PET-OMat-S (machine-learned potential) predicts that rock-salt cesium chloride [Fm-3m, no. 225] has a conventional cell volume of 355.1 Å³ and a number of formula units Z of 4.
GGA-PBEsol predicts that MoAlB MAB phase [Cmcm] has a unit-cell volume (Z = 4) of 137.5 Å³.
r2SCAN+U gives TiCrO4 [I4_1md, no. 109] a cell volume V of 239.3 Å³ and a number of atoms in the cell of 24.
AM05 gives MoTa3N4 [P-6m2, no. 187] a cell volume V of 83.32 Å³, a number of atoms in the cell of 8 and a volume per atom of 10.42 Å³.